r2SCAN run on triclinic Na4Cr3UO14 (P-1, #2) finished: cell volume = 632.7 Å³, number of formula units Z = 2, volume per atom = 14.38 Å³
r2SCAN run on monoclinic Ni2CuSe6 (C2/m, #12) (remark: doubtful: it relaxed to a cell whose proportions differ from the given one's by over 8%) finished: unit cell volume = 341.3 Å³, number of formula units Z = 2
r2SCAN run on hexagonal MoReN (P63mc, #186) finished: unit cell volume = 69.90 Å³, number of formula units Z = 2
OFR2 run on monoclinic Ga4Sn (C2/m, #12) finished: volume of the unit cell = 204.7 Å³, number of atoms in the cell = 10
HSE06 run on monoclinic Co2PdPtNi8 (C2/m, #12) (remark: doubtful: the cells may be in different spin or electronic states, so their differences needn't come from the stated change) finished: cell volume V = 291.3 Å³, number of atoms in the cell = 24
r2SCAN+rVV10 run on monoclinic Li2BeGeO4 (P21/c, #14) finished: cell volume V = 301.4 Å³, number of formula units Z = 4, volume per atom = 9.420 Å³
r2SCAN+rVV10 run on C15 CaPd2 (Fd-3m) finished: unit-cell volume (Z = 8) = 447.5 Å³
PBE run on CuCrO2 (C2/m) finished: volume of the conventional unit cell (8 atoms) = 88.27 Å³, volume per atom = 11.03 Å³
r2SCAN+D4 run on triclinic CuGaCOCl4 (P-1, #2) finished: unit cell volume (16 atoms) = 371.8 Å³, volume per atom = 23.24 Å³
PET-OMat-S (machine-learned potential) run on Ti2Ta2VN5 (I4mm) finished: volume of the conventional unit cell (20 atoms) = 200.7 Å³
Stillinger-Weber (force field) run on rhombohedral Zn5STe4 (R3m, #160) finished: volume of the unit cell (hexagonal axes) = 795.9 Å³, number of formula units Z = 3, volume per atom = 26.53 Å³
PBEsol run on monoclinic Sn5S2SeTe2 (C2/m, #12) finished: unit cell volume (20 atoms) = 539.7 Å³
MACE-MPA-0 (machine-learned potential) run on monoclinic Ru2PtNi (P2/m, #10) finished: volume of the conventional unit cell = 54.86 Å³, number of atoms in the cell = 4
r2SCAN run on monoclinic Ag4Pd4Au2Po4Te7 (C2/m, #12) finished: unit-cell volume = 1040 Å³, number of atoms in the cell = 42
PBEsol run on Ba3SrNi2Sb2O12 (P-4m2) finished: unit cell volume = 251.0 Å³, number of atoms in the cell = 20, volume per atom = 12.55 Å³
PBEsol run on monoclinic Cs2SrSnGeTe4 (Cm, #8) finished: conventional cell volume = 683.0 Å³, number of formula units Z = 2, volume per atom = 37.95 Å³
PBEsol run on monoclinic NaAuS2 (C2/m, #12) finished: cell volume (8 atoms) = 180.6 Å³, volume per atom = 22.57 Å³
HSE06 run on rhombohedral CuVF6 (R-3, #148) finished: unit cell volume (hexagonal axes, Z = 3) = 319.0 Å³, volume per atom = 13.29 Å³
PBEsol run on tetragonal Sr2InBi5 (I4/mmm, #139) finished: volume of the unit cell = 488.8 Å³, number of formula units Z = 2
GAM run on tetragonal MgCd2ZnTe4 (P-42m, #111) finished: cell volume V (8 atoms) = 287.5 Å³
EAM (force field) run on ruthenium (Ru) finished: volume of the conventional unit cell (2 atoms) = 27.16 Å³
PBEsol run on LiGaSe2 (I-42d) finished: conventional cell volume = 368.7 Å³, number of atoms in the cell = 16, volume per atom = 23.04 Å³
r2SCAN+rVV10 run on triclinic TiMoS4 (P-1, #2) finished: unit cell volume = 110.2 Å³, number of formula units Z = 1, volume per atom = 18.36 Å³
r2SCAN run on tetragonal NiPd3 (I4/mmm, #139) finished: cell volume V = 112.1 Å³, number of atoms in the cell = 8